Within r2SCAN, a (100)-oriented surface of ZrCoBi [F-43m] (terminated by half a plane of Co, with ZrBi beneath) is found to have a surface energy of 1.71 J/m². Within r2SCAN, crystalline TaZrN2 on amorphous Al2O3 with 4.5 O/nm² between them (remark: a learned potential made the glass) is found to have a work function of the parted electrode of 5.418 eV.